Task: estimate the r²SCAN result for YCu3(OH)6Cl3 in P-3m1 (T = 300 K).
Answer: lattice thermal conductivity 2.3 W/(m K), κ_L (isotopically pure) 2.3 W/(m K), polycrystalline lattice thermal conductivity (100 nm grain size) 1.9 W/(m K), lattice contribution to the thermal diffusivity 1.0 mm²/s and volumetric heat capacity at constant volume 2.31 MJ/(m³ K)

Task: estimate the r²SCAN result for Al2(CN2)3 in R-3c (T = 300 K).
Answer: lattice thermal conductivity 14 W/(m K), κ_L (isotopically pure) 14 W/(m K), polycrystalline lattice thermal conductivity (100 nm grain size) 11 W/(m K), lattice contribution to the thermal diffusivity 6.3 mm²/s, volumetric heat capacity at constant volume 2.30 MJ/(m³ K) and mode-heat-capacity-weighted average anharmonic linewidth as a percentage of frequency 1.1

Q: What does r²SCAN give for Na4Ga3Ge3O12(BH4) sodalite (T = 300 K)?
A: The lattice thermal conductivity is 3.9 W/(m K), the κ_L (isotopically pure) is 3.9 W/(m K), the polycrystalline lattice thermal conductivity (100 nm grain size) is 2.5 W/(m K), the lattice contribution to the thermal diffusivity is 1.9 mm²/s and the volumetric heat capacity at constant volume is 2.04 MJ/(m³ K).

Q: What does r²SCAN give for AgCuIn2S4 in I-42m (T = 300 K)?
A: The lattice thermal conductivity is 2.7 W/(m K), the κ_L (isotopically pure) is 2.8 W/(m K), the polycrystalline lattice thermal conductivity (100 nm grain size) is 1.7 W/(m K), the lattice contribution to the thermal diffusivity is 1.6 mm²/s, the volumetric heat capacity at constant volume is 1.68 MJ/(m³ K) and the mode-heat-capacity-weighted average anharmonic linewidth as a percentage of frequency is 2.3.

Task: estimate the r²SCAN result for Ca2RhTiO6 in P2_1/c (T = 600 K).
Answer: lattice thermal conductivity 3.4 W/(m K), κ_L (isotopically pure) 3.4 W/(m K), polycrystalline lattice thermal conductivity (100 nm grain size) 2.9 W/(m K), lattice contribution to the thermal diffusivity 0.97 mm²/s, volumetric heat capacity at constant volume 3.47 MJ/(m³ K) and mode-heat-capacity-weighted average anharmonic linewidth as a percentage of frequency 5.8

Task: estimate the r²SCAN result for KHC3O2 in P2_1/c (T = 300 K).
Answer: lattice thermal conductivity 1.1 W/(m K), κ_L (isotopically pure) 1.1 W/(m K), polycrystalline lattice thermal conductivity (100 nm grain size) 1.0 W/(m K), lattice contribution to the thermal diffusivity 0.65 mm²/s and volumetric heat capacity at constant volume 1.75 MJ/(m³ K)

Q: What does r²SCAN give for Tb3ONSe2 in C2/m (T = 300 K)?
A: The lattice thermal conductivity is 4.4 W/(m K), the κ_L (isotopically pure) is 4.5 W/(m K), the polycrystalline lattice thermal conductivity (100 nm grain size) is 3.0 W/(m K), the lattice contribution to the thermal diffusivity is 2.5 mm²/s, the volumetric heat capacity at constant volume is 1.75 MJ/(m³ K) and the mode-heat-capacity-weighted average anharmonic linewidth as a percentage of frequency is 1.1.

Task: estimate the r²SCAN result for Li2MgGeO4 in Pmn2_1 (T = 300 K).
Answer: lattice thermal conductivity 19 W/(m K), κ_L (isotopically pure) 20 W/(m K), polycrystalline lattice thermal conductivity (100 nm grain size) 11 W/(m K), lattice contribution to the thermal diffusivity 6.9 mm²/s, volumetric heat capacity at constant volume 2.72 MJ/(m³ K) and mode-heat-capacity-weighted average anharmonic linewidth as a percentage of frequency 0.84

Q: What does r²SCAN give for ScGaO3 in R-3 (T = 300 K)?
A: The lattice thermal conductivity is 11 W/(m K), the κ_L (isotopically pure) is 11 W/(m K), the polycrystalline lattice thermal conductivity (100 nm grain size) is 6.8 W/(m K), the lattice contribution to the thermal diffusivity is 3.7 mm²/s, the volumetric heat capacity at constant volume is 2.96 MJ/(m³ K) and the mode-heat-capacity-weighted average anharmonic linewidth as a percentage of frequency is 2.2.

Q: What does r²SCAN give for alpha-SmB3O6 (T = 600 K)?
A: The κ_L,a is 4.1 W/(m K), the κ_L along b is 1.7 W/(m K) and the phonon thermal conductivity parallel to c is 1.8 W/(m K).

Q: What does r²SCAN give for BaSiO3 in C2/c (at 300 K)?
A: The lattice thermal conductivity is 2.5 W/(m K), the κ_L (isotopically pure) is 2.5 W/(m K), the polycrystalline lattice thermal conductivity (100 nm grain size) is 1.7 W/(m K), the lattice contribution to the thermal diffusivity is 1.5 mm²/s, the volumetric heat capacity at constant volume is 1.72 MJ/(m³ K) and the mode-heat-capacity-weighted average anharmonic linewidth as a percentage of frequency is 2.1.

Task: estimate the r²SCAN result for Y2MgZrO6 in P21/c (at 600 K).
Answer: lattice thermal conductivity 2.0 W/(m K), κ_L (isotopically pure) 2.0 W/(m K), polycrystalline lattice thermal conductivity (100 nm grain size) 1.8 W/(m K), lattice contribution to the thermal diffusivity 0.62 mm²/s, volumetric heat capacity at constant volume 3.18 MJ/(m³ K) and mode-heat-capacity-weighted average anharmonic linewidth as a percentage of frequency 6.9